{"compound": "monoclinic TaNi6Ir2Si3", "space_group": "#6", "method": "PET-OMat-S (machine-learned potential)", "volume of the unit cell (12 atoms) [Å³]": 148.2, "volume per atom [Å³]": 12.35}
{"compound": "Li6PuZr2N6", "space_group": "P-31m", "method": "r2SCAN meta-GGA", "volume of the unit cell [Å³]": 158.7, "number of atoms in the cell": 15}
{"compound": "Ru3CoNiAl5", "space_group": "P4mm", "method": "r2SCAN+rVV10", "volume of the unit cell (Z = 1) [Å³]": 125.6, "volume per atom [Å³]": 12.56}
{"compound": "rhombohedral AgGdS2", "space_group": "#166", "method": "DFT (PBEsol)", "unit cell volume (hexagonal axes) [Å³]": 246.2, "number of atoms in the cell": 12}
{"compound": "trigonal HfSiC2", "space_group": "#156", "method": "DFT (PBEsol)", "cell volume V [Å³]": 52.15, "number of atoms in the cell": 4, "volume per atom [Å³]": 13.04}
{"compound": "monoclinic HfCa3Si2O9", "space_group": "#14", "method": "r2SCAN meta-GGA", "unit-cell volume [Å³]": 777.6, "number of atoms in the cell": 60, "volume per atom [Å³]": 12.96}
{"compound": "cubic CaRbCl3", "space_group": "#221", "method": "DFT (PBEsol)", "volume of the conventional unit cell [Å³]": 150.6, "number of atoms in the cell": 5}
{"compound": "rhombohedral CuNb", "space_group": "#166", "method": "SevenNet-l3i5 (machine-learned potential)", "unit-cell volume (hexagonal axes, 6 atoms) [Å³]": 95.10}